tetragonal MnPt5P in #123, Co(Pt) center (11-fold site), 1 out of 20
functional: r2SCAN
DOS within ~0.4 eV of EF: 0.382 states/eV per atom
spin polarisation near the Fermi level: 14.68 %
total spin magnetic moment of the cell: 20.7 μB
maximum spin magnetic moment on a single atom: 4.290 μB

tetragonal BaAu2Ga2 in #129
functional: WC
DOS within ~0.4 eV of EF: 0.544 states/eV per atom

AlB2-type HfB2
functional: PBEsol
DOS within ~0.4 eV of EF: 0.094 states/eV per atom
isotropically averaged Drude plasma energy: 4.692 eV
intraband plasma frequency ωp (E ∥ ab): 4.784 eV
ωp ∥ c: 4.502 eV
directionally averaged resistivity–mean free path product: 22.01 10⁻¹⁶ Ω m²
in-plane ρλ product: 21.15 10⁻¹⁶ Ω m²

tetragonal Hf3Ti3Ni4Zn2 in #139, I4/mmm-ordered, unlike-pair fraction 100%
functional: r2SCAN
DOS within ~0.4 eV of EF: 1.082 states/eV per atom